[r2SCAN] monoclinic Li2CuAl3Ge6N12 (Pc): total spin moment per formula unit = 0.00 μB
[r2SCAN+rVV10] orthorhombic LaCu3O2(CO3) (Pmn21): total magnetic moment per formula unit = 0.00 μB